Simulation summary

La₃YO₆ in #148 by r2SCAN meta-GGA → ε_misfit on Si(111) (best match with symmetry retained) 24.1 %, minimal coincident interface area (MCIA) with Si(111) at 2% tolerance 90 Å², misfit strain for the best simple symmetry-preserving match to Si(111) 24.1 %, epitaxial strain on Si(111) (best simple match) 9.4 %